## TlGe3TeI5 (space group P3m1)
optB86b-vdW results
net spin moment: 0.00 μB/atom

## KPbBiF8 (space group I-4)
r²SCAN results
net spin moment: 0.00 μB/atom

## NaLiGeS3 (space group Cm)
r²SCAN+rVV10 results
net spin moment: 0.00 μB/atom

## NiCoF5 (space group Cc)
r²SCAN+U results
net spin moment: 0.00 μB/atom

## Sm2B3C2 (space group Cmmm)
r²SCAN results
remark: 4f moments left out
net spin moment: 0.00 μB/atom

## MgInAlS4 (space group I-4)
r²SCAN results
net spin moment: 0.00 μB/atom

## ZnCo2Mn2S5 (space group P3m1)
r²SCAN+rVV10 results
net spin moment: 0.00 μB/atom

## PdSiSe (space group Pca21)
GGA-PBEsol results
net spin moment: 0.00 μB/atom

## AgAuSe (space group Cmcm)
r²SCAN+rVV10 results
net spin moment: 0.00 μB/atom

## Tm2Ir3Al (space group P63/mmc)
r²SCAN results
remark: 4f moments left out
net spin moment: 0.00 μB/atom

## Re4Ir5Zn (space group P-6m2)
GGA-PBE results
net spin moment: 0.00 μB/atom

## Eu3SnN (space group Pm-3m)
r²SCAN results
net spin moment: 4.01 μB/atom